DFT results

Crystal, Space group, Case, Functional, Remark, Result, experiment
TiNbF6, I4/mmm, -, r²SCAN+U, -, elastic constant (C11) 144 GPa; elastic constant (C12) 115 GPa; elastic constant (C13) 17.1 GPa; elastic constant (C33) 261 GPa; elastic constant (C44) 5.9 GPa; elastic constant (C66) 124 GPa, -
anti-Th3P4-type La4Sb3, -, -, PBEsol with spin–orbit coupling, -, highest phonon energy 18 meV, -
SiSe2, I-42d, "B on Si's site, in the growth that favours it most", r²SCAN+rVV10 with HSE06 band edges, further charges may be stable, formation energy with Fermi level at valence band top (charge 0) 0.88 eV; formation energy with Fermi level at valence band top (charge -1) 1.74 eV, -
Zr2Ta2Au, No. 139, -, r2SCAN, -, "density of states within about 0.2 eV of the Fermi level 0.913 states/eV per atom; Drude plasma energy (mean over directions) 4.424 eV; Drude plasma energy (in the basal plane) 4.639 eV; Drude plasma energy (along c) 3.959 eV; resistivity times mean free path, ρλ (mean over directions) 10.51 10⁻¹⁶ Ω m²; resistivity times mean free path, ρλ (in the basal plane) 9.448 10⁻¹⁶ Ω m²", -
NaCeSnCl6, P-31c, -, r²SCAN+U shifted to the HSE06 gap, -, refractive index at 589 nm (across c) 1.79; refractive index at 589 nm (along c) 1.77, -
Y2AlSe, Cmcm, -, r2SCAN, -, elastic constant (C44) 36.7 GPa; elastic constant (C55) 77.6 GPa; elastic constant (C66) 39.6 GPa, -
Zn8Se7S, No. 216, electron carriers, r²SCAN with spin–orbit coupling, -, highest power factor over relaxation time (300 K) 1.5 ×10¹⁰ W/(m K² s); highest power factor over relaxation time (600 K) 4.0 ×10¹⁰ W/(m K² s); highest power factor over relaxation time (900 K) 7.2 ×10¹⁰ W/(m K² s), -
layered perovskite strontium pyroniobate, No. 36, -, HSE06, -, theoretical least direct gap 4.40 eV; theoretical band gap with spin-orbit coupling 4.20 eV, "band gap 4.1 eV ((110) layered perovskite), band gap 3.9 eV (layered perovskite)"
Cu14MgHg6In13BS35, No. 1, -, r²SCANh, -, density 5.22 g/cm³; energy above competing phases 28 meV/atom, -
cubic double perovskite strontium aluminum tantalate, -, -, r²SCAN+D3(BJ)-ATM, -, formation energy -3.42 eV per atom, -
Cu3AuF8, No. 2, -, r2SCAN, -, elastic constant (C44) 15.6 GPa; elastic constant (C55) 14.4 GPa; elastic constant (C66) 27.3 GPa; elastic constant (C14) 6.9 GPa; elastic constant (C15) -1.8 GPa; elastic constant (C16) -4.2 GPa, -
ScPt6Ga, No. 123, -, r2SCAN, -, states at the Fermi level per eV per atom of its element (Sc 3d) 0.12; states at the Fermi level per eV per atom of its element (Pt 5d) 0.77; states at the Fermi level per eV per atom of its element (Ga 4s) 0.032; states at the Fermi level per eV per atom of its element (Ga 4p) 0.11, -
K3WO(SH)S3, Pmn21, -, r2SCAN, signs depend on the cell's orientation, second-harmonic coefficient (d31) 2.87 pm/V; second-harmonic coefficient (d33) 0.80 pm/V; second-harmonic coefficient (d32) -0.63 pm/V, -
YScCu2Ga2, No. 164, -, r2SCAN, -, formation energy -0.58 eV per atom, -
HfNiCuIn, No. 164, "Nb on the Hf site, 1 in every 8 substituted", r2SCAN, -, density of states within about 0.4 eV of the Fermi level 0.483 states/eV per atom, -
Hf4Ni3Pt, No. 25, -, r2SCAN, -, permittivity at 633 nm (ε1) -1.3; permittivity at 633 nm (ε2) 18, -